Calculated properties

Crystal; Space group; Method; Result
Ni6OF11; Amm2; r2SCAN+U; "volume of the unit cell (36 atoms) 398.5 Å³; volume per atom 11.07 Å³"
A15 trivanadium silicide; -; LDA; "volume of the unit cell (Z = 2) 97.93 Å³; volume per atom 12.24 Å³"
Zn₃CdSSe₂Te; #46; HSE06; "volume of the unit cell 802.9 Å³; number of formula units Z 4; volume per atom 25.09 Å³"
GaAlIn₂NAs₃; #25; PET-OMAD-S (machine-learned potential); "volume of the unit cell 174.8 Å³; number of atoms in the cell 8"